trigonal Si$_3$Ge$_2$Sn (P3m1) by GFN1-xTB (tight binding) -> unit cell volume (6 atoms) 144.7 Å³
tetragonal CrNa$_4$SeBr$_3$ (P4/nmm) by r2SCAN meta-GGA -> unit cell volume (18 atoms) 439.7 Å³
Cd3Mg2STe4 (R3m) by DFT (PBEsol) -> unit cell volume (hexagonal axes) 951.0 Å³, number of formula units Z 3
rhombohedral CuCo$_3$MoTa (R3m) by HSE06 hybrid DFT -> unit cell volume (hexagonal axes) 237.7 Å³, number of formula units Z 3, volume per atom 13.21 Å³
lonsdaleite germanium by PET-OMAD-S (machine-learned potential) -> unit cell volume (4 atoms) 91.07 Å³
orthorhombic Zr$_2$HIBr$_5$ (Amm2) by optB86b-vdW -> unit cell volume 522.2 Å³, number of formula units Z 2
cubic perovskite cesium trifluorostannate by r2SCAN meta-GGA -> unit cell volume 106.4 Å³, number of atoms in the cell 5, volume per atom 21.28 Å³
MnFe3AuN4 (Cm) by r2SCAN meta-GGA -> unit cell volume 208.6 Å³, number of formula units Z 2
orthorhombic Rh$_2$PtCaO$_6$ (Cmcm) by r2SCAN meta-GGA -> unit cell volume 524.4 Å³, number of formula units Z 4
cubic In$_2$Y$_6$C (Fm$\bar{3}$m) by r2SCAN meta-GGA -> unit cell volume (36 atoms) 944.4 Å³, volume per atom 26.23 Å³
SiS2-type beryllium dichloride by PBE+D3 -> unit cell volume (12 atoms) 266.5 Å³
CuPt-ordered AlGaAs$_2$ by DFT (PBEsol) -> unit cell volume (hexagonal axes, 12 atoms) 273.8 Å³
trigonal Ni$_2$Co (P$\bar{3}$m1) by MEAM (force field) -> unit cell volume (3 atoms) 32.91 Å³
monoclinic W$_2$GaCuO$_8$ (P2) by DFT (PBEsol) -> unit cell volume (12 atoms) 128.1 Å³
Eu6Ir6P17 (I-43m) by PBE+U -> unit cell volume 1173 Å³, number of atoms in the cell 58
Pb2CdSTe2 (P-3m1) by PET-OMAD-S (machine-learned potential) -> unit cell volume 171.3 Å³, number of atoms in the cell 6
monoclinic Sb$_2$SeS$_2$ (P2$_1$/m) by r2SCAN+rVV10 -> unit cell volume (10 atoms) 284.4 Å³, volume per atom 28.44 Å³
CaAlGeH (R-3m) by r2SCAN+rVV10 -> unit cell volume (hexagonal axes) 446.2 Å³, number of atoms in the cell 24
rock-salt titanium(III) nitride by DFT-LDA -> unit cell volume 72.61 Å³, number of formula units Z 4
cubic Sr$_4$SiP$_4$ (P$\bar{4}$3n) by r2SCAN+rVV10 -> unit cell volume (72 atoms) 1909 Å³
orthorhombic MoWGeSi$_3$ (Cmcm) by DFT (PBEsol) -> unit cell volume (24 atoms) 328.7 Å³, volume per atom 13.69 Å³
tetragonal stannic selenide (P$\bar{4}$m2) by rev-vdW-DF2 -> unit cell volume (3 atoms) 90.82 Å³, volume per atom 30.27 Å³
hexagonal barium monoselenide (P6$_3$mc) by DFT (PBEsol) -> unit cell volume 331.6 Å³, number of formula units Z 4
cubic nickel (Im$\bar{3}$m) by DFT-LDA -> unit cell volume (2 atoms) 20.33 Å³